rhombohedral InAlPSb (space group R3m, no. 160)
functional: r2SCAN
unit cell volume (hexagonal axes, 12 atoms): 329.8 Å³

tetragonal Cs2AgPbBr6 (space group I4/m, no. 87)
functional: PBEsol
unit cell volume: 687.9 Å³
number of atoms in the cell: 20

monoclinic Sr3Cu2Sn4 (space group C2/m, no. 12)
functional: PET-MAD-S 1.6 (machine-learned potential)
unit cell volume: 514.3 Å³
number of atoms in the cell: 18

tetragonal Ba2TaS2Se2 (space group I4/mmm, no. 139)
functional: PET-MAD-S 1.6 (machine-learned potential)
unit cell volume: 381.0 Å³
number of atoms in the cell: 14

orthorhombic Ag2CuAsS4 (space group Pmn2_1, no. 31)
functional: r2SCAN
unit cell volume (Z = 2): 334.2 Å³

hexagonal CsYMn2O6 (space group P-6m2, no. 187)
functional: SevenNet-l3i5 (machine-learned potential)
unit cell volume: 137.2 Å³
number of formula units Z: 1

orthorhombic NaPt4As2 (space group Amm2, no. 38)
functional: r2SCAN
unit cell volume (14 atoms): 283.5 Å³

monoclinic Cd2P3I (space group C2/c, no. 15)
functional: r2SCAN
unit cell volume (Z = 4): 581.8 Å³

hexagonal Ba2AgHg3Ga6 (space group P-6m2, no. 187)
functional: r2SCAN
unit cell volume (12 atoms): 280.8 Å³

orthorhombic LiYZn4 (space group Cmmm, no. 65)
functional: PBEsol
unit cell volume: 195.5 Å³
number of atoms in the cell: 12
volume per atom: 16.29 Å³

cubic Ni2FeO4 (space group Fd-3m, no. 227)
functional: r2SCAN
unit cell volume: 549.9 Å³
number of formula units Z: 8

hexagonal Mn3Ni3SbP2 (space group P-6, no. 174)
functional: MACE-MPA-0 (machine-learned potential)
unit cell volume (Z = 1): 115.8 Å³

trigonal BaCu2GeS4 (space group P3_121, no. 152)
functional: PBE
unit cell volume (Z = 3): 531.6 Å³

C18H12B2O4 (space group P21212)
functional: r2SCAN+rVV10
unit cell volume (Z = 2): 694.8 Å³
volume per atom: 9.650 Å³

orthorhombic YSc4N5 (space group Immm, no. 71)
functional: PBE
unit cell volume (20 atoms): 244.0 Å³

trigonal In7Sb2 (space group P-31m, no. 162)
functional: HSE12s
unit cell volume: 242.8 Å³
number of atoms in the cell: 9